Formula	Symmetry	Method	Result
KBr₂Cl	P4/mmm	r2SCAN+rVV10	volume of the conventional unit cell 151.7 Å³; number of formula units Z 1; volume per atom 37.93 Å³
Ga2AlSbAs2	Cm	BLYP	conventional cell volume (12 atoms) 324.6 Å³
Nb₆La₄O₁₉	I23	r2SCAN	conventional cell volume (58 atoms) 756.9 Å³
InAuZr₆	Fm3̄m	r2SCAN	unit-cell volume 690.6 Å³; number of formula units Z 4
Ti2NbAl5	I4/mmm	PET-OMat-S (machine-learned potential)	unit cell volume (Z = 2) 257.5 Å³; volume per atom 16.10 Å³
TaNaSe₂	P6̄m2	PBEsol	unit cell volume 80.02 Å³; number of formula units Z 1
Cu₄Hf₃SiGe	P6̄	PET-OMAD-S (machine-learned potential)	cell volume V (Z = 1) 134.7 Å³; volume per atom 14.97 Å³
MnPb₂Si₂O₇Cl	P4bm	HSE06	cell volume V 386.4 Å³; number of atoms in the cell 26
Co₃V	P6₃/mmc	PET-OMATPES (a learned potential that was trained on r2SCAN), at its own relaxed structure and not DFT's	cell volume 252.5 Å³; number of atoms in the cell 24
BaPd2BiSb	P21/m	r2SCAN+rVV10	unit cell volume 250.3 Å³; number of atoms in the cell 10
Cr5Mo2	I4/mmm	r2SCAN	cell volume (14 atoms) 176.2 Å³
bcc calcium metal	-	PBEsol	volume of the unit cell (2 atoms) 80.76 Å³
AlGaCu₂S₄	Ama2	MACE-MPA-0 (machine-learned potential)	unit cell volume 612.7 Å³; number of formula units Z 4
HgInF5	Cmcm	LDA	volume of the unit cell (Z = 4) 388.0 Å³; volume per atom 13.86 Å³
Fe₃LaSi₂	P6/mmm	rSCAN	unit-cell volume (Z = 1) 92.29 Å³
lithium selenoindate (LiInSe₂)	I4₁/amd	r2SCAN	cell volume (Z = 4) 352.3 Å³
Be₈Cu₇Rh	Pm3̄m	r2SCAN	unit cell volume (16 atoms) 155.5 Å³
Cu₃PtPd₃	R3̄	r2SCAN	conventional cell volume (hexagonal axes) 571.2 Å³; number of atoms in the cell 42
InAl3Sb4	Pmm2	PBE	cell volume 253.2 Å³; number of formula units Z 1
SnMgLi₂Ge₂	R3m	PBE	conventional cell volume (hexagonal axes, 18 atoms) 388.0 Å³
bismuth(III) bromide (BiBr₃)	P3̄1m	r2SCAN+rVV10	cell volume 279.6 Å³; number of atoms in the cell 8
Sn₃Mg₄GeP₈	P1	PBEsol	cell volume V 385.6 Å³; number of formula units Z 1
Nb2MoW3	P3m1	PBE	volume of the unit cell 99.56 Å³; number of formula units Z 1; volume per atom 16.59 Å³
Al₉WMo₂	Fmmm	PET-OMAD-S (machine-learned potential)	volume of the conventional unit cell (Z = 4) 713.4 Å³; volume per atom 14.86 Å³